Calculated properties

AM05 gives CrPdNi4 (F-43m) (remark: not the ground state) a density of states within about 0.4 eV of the Fermi level of 1.749 states/eV per atom, a spin polarisation near the Fermi level of 43.63 % and a largest spin moment on one atom of 2.727 μB.
rVV10 predicts that a neutral Zr-on-Hf antisite (site 1 of 2) in monoclinic Hf2ZrTaS8 (No. 10) (24 atoms per supercell) has a density of states within about 0.4 eV of the Fermi level of 0.309 states/eV per atom.
PBEsol gives orthorhombic Cr2Ir3B5 (No. 44) a density of states within about 0.4 eV of the Fermi level of 0.494 states/eV per atom.
PBEsol gives NiAs-type TiS a density of states within about 0.4 eV of the Fermi level of 0.554 states/eV per atom.
r²SCAN gives a substitutional Fe impurity at the Cu site in B11 TiCu (1 out of 16) a density of states within about 0.4 eV of the Fermi level of 0.626 states/eV per atom, a spin polarisation near the Fermi level of -6.38 %, a net spin moment of the cell of 1.445 μB and a largest spin moment on one atom of 2.158 μB.
vdW-DF-cx predicts that tetragonal MnAg4ZnAl2 (No. 123) has a density of states within about 0.4 eV of the Fermi level of 0.366 states/eV per atom, a spin polarisation near the Fermi level of -22.61 % and a largest spin moment on one atom of 3.555 μB.
rVV10 gives monoclinic TaB2F8 (No. 12) a density of states within about 0.4 eV of the Fermi level of 0.591 states/eV per atom.
AM05 gives Sb substituting for As in In5N2PAs2 (Cm) (1 in 6) a density of states within about 0.4 eV of the Fermi level of 0.059 states/eV per atom.
r²SCAN gives tetragonal InCrFBr2 (No. 123) a density of states within about 0.4 eV of the Fermi level of 0.144 states/eV per atom, a spin polarisation near the Fermi level of 99.73 % and a largest spin moment on one atom of 3.768 μB.
BEEF-vdW gives 1T''-VTe2 a density of states within about 0.4 eV of the Fermi level of 0.671 states/eV per atom.
r²SCAN predicts that anti-CdI2-type Ta2C has a density of states within about 0.4 eV of the Fermi level of 0.231 states/eV per atom.
r²SCAN predicts that CdSn2Se2Te (Fmmm) has a density of states within about 0.4 eV of the Fermi level of 0.187 states/eV per atom.
HSE12s predicts that rhombohedral Mg4Pt2PdAu (No. 166) has a density of states within about 0.4 eV of the Fermi level of 0.269 states/eV per atom.
HSE06 predicts that LaPt2Ni3 (P6/mmm) (remark: doubtful: the run may have ended in a false, metastable or unconverged electronic or spin state) has a density of states within about 0.4 eV of the Fermi level of 0.282 states/eV per atom, a spin polarisation near the Fermi level of -11.47 % and a largest spin moment on one atom of 1.044 μB.
PBEsol predicts that orthorhombic CaZn2SiGe (No. 63) (remark: doubtful: it relaxed to a cell whose proportions differ from the given one's by over 8%) has a density of states within about 0.4 eV of the Fermi level of 0.256 states/eV per atom, a highest zone-centre vibration of the computed cell of 378.6 cm⁻¹ and an energy of mixing from CaZn2Si2 and CaZn2Ge2 in the I4/mmm structure of 1.752 meV/atom.
r2SCAN+D3(BJ) predicts that a substitutional Li impurity at the Nb site in 2H-NbS2 (No. 194) (1 out of 8) has a density of states within about 0.4 eV of the Fermi level of 0.575 states/eV per atom.